formula & symmetry & system & functional & remark & result \\
\hline
amorphous B57H22Si21 at 2.141 g/cm³ & - & - & r2SCAN meta-GGA & a learned potential made the glass & low-frequency dielectric constant 15.158 \\
monoclinic lithium calcium iridium oxide (Li3Ca2IrO6) & C2/m, no. 12 & - & r2SCAN meta-GGA & - & site-projected magnetic moment of Ir 0.86 Bohr magnetons \\
BaCoC2O6 & R-3m & spins alternating (10-11) planes & r²SCAN+rVV10 & - & total magnetic moment per atom 0.00 Bohr magnetons per atom \\
tetragonal intermetallic Mn3Ir & I4/mmm, no. 139 & (001) plane strained biaxially by +1.2% & PBEsol+DMFT & - & largest lasting magnetic moment of any d shell in the paramagnetic regime 1.136 Bohr magnetons; maximum short-time (τ = 0) d-shell moment 2.345 Bohr magnetons; quasiparticle mass enhancement 2.393 \\
monoclinic zirconium platinum silicide (Zr2PtSi2) & C2/m, no. 12 & - & r2SCAN meta-GGA & - & theoretical density 8.42 g/cm3; energy relative to competing phases 40 meV per atom; energy of cohesion 6.37 eV/atom; DOS at E_F 0.46 per eV per atom \\
tetragonal barium calcium bismuth sulfide (Ba2Ca2Bi2S) & I4/mmm, no. 139 & - & r²SCAN+rVV10 & - & band-gap shift per unit pressure -48.9 meV/GPa; calculated volume deformation potential of the band gap a_V 1.78 eV; calculated change in the smallest direct energy gap per unit volumetric strain 1.78 eV; hydrostatic bulk modulus 36.5 GPa \\
ScHf4N5 & I4/m & dilute Cu solute & r2SCAN meta-GGA & it replaces Hf & ΔH_sol at saturation 1.40 eV; volume change of the host lattice -0.7 Å³ per solute atom \\
monoclinic B4C (010) & Cc, no. 9 & - & r2SCAN meta-GGA & - & VBM depth below vacuum 5.06 eV \\
rhombohedral strontium silver lead bromide (SrAg2PbBr6) & R-3, no. 148 & - & r²SCAN+rVV10 & - & calculated minimum direct band gap 3.48 eV; calculated band gap including spin-orbit coupling 2.79 eV \\
monoclinic Na2CeSb2Se6 & C2/m, no. 12 & - & r²SCAN+rVV10 & - & energy above the hull (EAH) 50 meV per atom; energy of cohesion 3.60 eV/atom; theoretical density 4.92 g/cm3; formation energy E_f calculated with spin–orbit coupling (SOC) -1.015 eV/atom \\
Si2N2O & Cmc21 & vacancy of O next to interstitial H & HSE06 hybrid DFT & v_O–H_i(+3) is lower with its parts further apart & binding energy E_b (energy released on pairing) for Fermi level at the valence band maximum -1.81 eV \\
SrAgSCl & R-3m & - & r²SCAN+rVV10 & - & enthalpy of formation -1.72 eV/atom \\
hexagonal magnesium palladium antimonide (Mg6PdSb2) & P-62m, no. 189 & - & r2SCAN meta-GGA & - & reflectivity (450 nm) 49 %; reflectivity (550 nm) 49 %; reflectivity (633 nm) 52 %; reflectivity (650 nm) 52 % \\
orthorhombic intermetallic La3Au4Al4 & Immm, no. 71 & - & r2SCAN meta-GGA & - & B_0 89 GPa \\
monoclinic AsSe2 & C2, no. 5 & - & HSE06+SOC & - & S (undoped, 900 K) 242 uV/K \\
monoclinic rubidium bismuth fluoride (Rb2BiF7) & C2/c, no. 15 & - & r2SCAN meta-GGA & - & energy above the hull (EAH) 0.0 meV per atom; energy of cohesion 3.53 eV/atom; theoretical density 5.13 g/cm3; formation energy E_f calculated with spin–orbit coupling (SOC) -2.480 eV/atom \\